Simulation summary

| formula | symmetry | system | theory | result |
|---|---|---|---|---|
| orthorhombic MgSrBaAsP | Cmc21, #36 | T = 600 K | r2SCAN+rVV10 | median free path (heat carriers) 18 nm; median speed (heat carriers) 2.2 km/s; median lifetime (heat carriers) 7.9 ps |
| triclinic Hf7CeO16 | P1, #1 | temperature: 300 | r²SCAN | lattice thermal conductivity in its best direction at 300 K by the Boltzmann equation in r2SCAN 6.31 W/(m K); mean lattice thermal conductivity with one isotope of each element at 300 K by the Boltzmann equation in r2SCAN 5.78 W/(m K); share of the heat-carrying phonons' scattering that is by four-phonon collisions at 300 K by the Boltzmann equation in r2SCAN 5.9 %; free path beyond which half of the heat is carried at 300 K by the Boltzmann equation in r2SCAN 32.3 nm; lattice thermal conductivity along a at 300 K by the Boltzmann equation in r2SCAN 5.72 W/(m K); lattice thermal conductivity along b at 300 K by the Boltzmann equation in r2SCAN 5.98 W/(m K) |
| monoclinic Bi3SbTe3 | P21/m, #11 | - | ωB97X | computed band gap 4.2 eV |
| orthorhombic GaZnCa2 | Amm2, #38 | - | r²SCAN | width of hyperbolic range 0.00 eV; mean interband ε2 from 800 to 2500 nm 30 |
| hexagonal Y4C2SSe | P-6m2, #187 | - | PET-OMAD-S (machine-learned potential) | shear modulus (Hill average) 71.94 GPa; Young's modulus (Hill average) 175.4 GPa; elastic constant C11 188.6 GPa; elastic constant C12 53.72 GPa; elastic constant C13 58.53 GPa; elastic constant C33 219.9 GPa |
| Amm2 BaTiO3(100) with a C2/c V2Se9(110) overlayer | - | - | r2SCAN+rVV10 with HSE06 band edges | valence offset (film less substrate) 1.30 eV; conduction offset (film less substrate) -0.68 eV |
| tetragonal Ga3Cu4MgLa2 | P-4m2, #115 | - | r²SCAN | states at the Fermi level 0.66 per eV per atom |
| tetragonal Ru4MoGe3 | I4/mmm, #139 | - | PET-OMat-S (machine-learned potential) | elastic constant C44 53.13 GPa; Poisson's ratio (Hill average) 0.398; longitudinal speed of sound in a polycrystal 5.120 km/s; transverse speed of sound in a polycrystal 2.110 km/s; elastic Debye temperature 292.9 K |